DFT results

At the r2SCAN meta-GGA level, BaThCuZnSi2 [P21/m] shows a unit cell volume of 279.1 Å³ and a number of atoms in the cell of 12. At the HSE06 hybrid DFT level, Ti2Au3 [C2/m, monoclinic] (remark: doubtful) shows a volume of the conventional unit cell (Z = 2) of 170.1 Å³. According to r2SCAN meta-GGA, Cs2KRbTe2 [P-4m2, tetragonal] has a unit cell volume of 330.0 Å³ and a number of formula units Z of 1. According to HISS, AgCuAl2 [R3m] has a cell volume V (hexagonal axes, 12 atoms) of 182.1 Å³ and a volume per atom of 15.17 Å³. According to rigid-ion Morse (force field), BaCaZr2O6 [Pm, monoclinic] has a volume of the conventional unit cell of 144.8 Å³ and a number of formula units Z of 1. At the DFT-LDA level, RbCdInI4Br2 [C2, monoclinic] (remark: doubtful: it relaxed to a cell whose proportions differ from the given one's by over 8%) shows a cell volume V of 657.1 Å³, a number of formula units Z of 2 and a volume per atom of 36.50 Å³. At the WC level, ZrMoP2 [Imm2, orthorhombic] shows a unit cell volume of 129.0 Å³ and a number of formula units Z of 2. At the DFT (PBE) level, HgZnTe2 [Pmc21, orthorhombic] shows a unit cell volume of 263.6 Å³ and a number of formula units Z of 2. At the DFT (PBEsol) level, SrCaTa2O6 [I-42m] shows a conventional cell volume (20 atoms) of 252.5 Å³. At the vdW-DF-cx level, NiSBr [Pmmn, orthorhombic] shows a unit cell volume of 114.2 Å³ and a number of atoms in the cell of 6. According to MACE-MPA-0 (machine-learned potential), CoAlNO [Pmc21, orthorhombic] (remark: not the ground state) has a volume of the conventional unit cell (Z = 2) of 91.55 Å³. According to r2SCAN meta-GGA, KLi2AcBi2 [P-3m1, trigonal] has a volume of the unit cell (6 atoms) of 191.7 Å³ and a volume per atom of 31.96 Å³. According to WC, HfAuGa [F-43m] has a unit cell volume of 239.3 Å³ and a number of atoms in the cell of 12. At the GFN1-xTB (tight binding) level, Ge3Si [Pmn21] shows a unit cell volume (8 atoms) of 189.8 Å³ and a volume per atom of 23.73 Å³. According to DFT (PBEsol), AgNbO3 [C2/m, monoclinic] has a unit cell volume (20 atoms) of 257.9 Å³. According to HSE06 hybrid DFT, ZnY2Pd3 [P4/mmm, tetragonal] has a unit cell volume (Z = 1) of 115.1 Å³ and a volume per atom of 19.19 Å³.